Compound  Method  Interface energy per unit area [J/m^2]
copper/Cd2SeTe(001)  DFT (r2SCAN)  1.06